DFT results

CdIn2Te2Se2 (C2, monoclinic)
functional: GGA-PBEsol
remark: without LO-TO splitting
highest-frequency Γ mode without LO–TO splitting: 195 1/cm

VCo3 (I4/mmm, tetragonal)
functional: PET-OMat-S (machine-learned potential)
remark: without LO-TO splitting
highest-frequency Γ mode without LO–TO splitting: 252 1/cm

LaAuSO2 (P2_1, monoclinic), (001)-plane biaxial strain: -3.6%
functional: HSE12
remark: without LO-TO splitting
highest-frequency Γ mode without LO–TO splitting: 643 1/cm

nickel pyrovanadate (C2/m, monoclinic)
functional: r2SCAN+U
remark: without LO-TO splitting
highest-frequency Γ mode without LO–TO splitting: 923 1/cm

C4H12Br4CuN2 (C2/c, monoclinic), under 9 GPa
functional: rVV10
remark: doubtful: the cell isn't fully relaxed; without LO-TO splitting
highest-frequency Γ mode without LO–TO splitting: 3142 1/cm

Al4GeHfO10 (Amm2, orthorhombic)
functional: HSE
remark: without LO-TO splitting
highest-frequency Γ mode without LO–TO splitting: 899 1/cm

Hf3NbCN3 (I4mm, tetragonal)
functional: GGA-PBEsol
remark: without LO-TO splitting
highest-frequency Γ mode without LO–TO splitting: 637 1/cm

WZrSi2 (Imm2)
functional: HSE
remark: without LO-TO splitting
highest-frequency Γ mode without LO–TO splitting: 446 1/cm

Pt4AgTiCu4 (Pmmm, orthorhombic), under 5 GPa
functional: r²SCAN
remark: without LO-TO splitting
highest-frequency Γ mode without LO–TO splitting: 275 1/cm

MgPbHg2S4 (Cm, monoclinic)
functional: SevenNet-l3i5 (machine-learned potential)
remark: without LO-TO splitting
highest-frequency Γ mode without LO–TO splitting: 330 1/cm

MgNiGeO4 (Imma, orthorhombic)
functional: r2SCAN+U
remark: without LO-TO splitting
highest-frequency Γ mode without LO–TO splitting: 767 1/cm

NbCo2Cu (P4/mmm), on the lattice of NbRh2Cu
functional: SevenNet-0 (machine-learned potential)
remark: without LO-TO splitting
highest-frequency Γ mode without LO–TO splitting: 119 1/cm

MgPtCuIn (F-43m, cubic)
functional: HSE
remark: without LO-TO splitting
highest-frequency Γ mode without LO–TO splitting: 251 1/cm

Y2Sc2Se3S (Pm, monoclinic), (001)-plane biaxial strain: -3%
functional: r²SCAN
remark: without LO-TO splitting
highest-frequency Γ mode without LO–TO splitting: 333 1/cm

CaAgSn3 (I4mm), on the lattice of BaAgSn3
functional: GGA-PBEsol
remark: without LO-TO splitting
highest-frequency Γ mode without LO–TO splitting: 171 1/cm

L10 NiFe (P4/mmm, tetragonal)
functional: HISS
remark: doubtful: the cell isn't fully relaxed; without LO-TO splitting
highest-frequency Γ mode without LO–TO splitting: 256 1/cm

Ga3AlN2P2 (Cm), +1.5% uniaxial strain along [010], other dimensions held
functional: PET-OMat-S+D3(BJ) (machine-learned potential)
remark: without LO-TO splitting
highest-frequency Γ mode without LO–TO splitting: 561 1/cm

LaIrAs (I41md), -1% biaxial strain in the (100) plane
functional: GGA-PBEsol
remark: without LO-TO splitting
highest-frequency Γ mode without LO–TO splitting: 259 1/cm

SrLa2HfO6 (R3, rhombohedral)
functional: GGA-PBEsol
remark: without LO-TO splitting
highest-frequency Γ mode without LO–TO splitting: 626 1/cm

ReB2-type ruthenium diboride, [0001] axis strained uniaxially by -1%
functional: PET-OMAD-S (machine-learned potential)
remark: without LO-TO splitting
highest-frequency Γ mode without LO–TO splitting: 721 1/cm

LaRhNiGa2 (I-4m2, tetragonal)
functional: HSE
remark: without LO-TO splitting
highest-frequency Γ mode without LO–TO splitting: 260 1/cm

Ga7As3Sb4 (R3, rhombohedral)
functional: PET-MAD-S 1.6 (machine-learned potential)
remark: without LO-TO splitting
highest-frequency Γ mode without LO–TO splitting: 249 1/cm

AcSCl (F-43m, cubic)
functional: BEEF-vdW
remark: without LO-TO splitting
highest-frequency Γ mode without LO–TO splitting: 214 1/cm

Mg3MnTe4 (Pmn2_1, orthorhombic)
functional: r2SCAN+rVV10
remark: without LO-TO splitting
highest-frequency Γ mode without LO–TO splitting: 269 1/cm